crystal  symmetry  theory  result
InAlSbAs  Pmm2  LDA  unit cell volume 111.9 Å³; number of atoms in the cell 4
rhombohedral Mn$_3$V$_3$Sb$_2$  R32  SevenNet-l3i5 (machine-learned potential)  unit cell volume (hexagonal axes) 348.9 Å³; number of formula units Z 3
orthorhombic FeNdO$_3$  -  r2SCAN+U  unit cell volume 238.8 Å³; number of atoms in the cell 20
SnO2  P6222  PBEsol  unit cell volume 202.6 Å³; number of atoms in the cell 9; volume per atom 22.51 Å³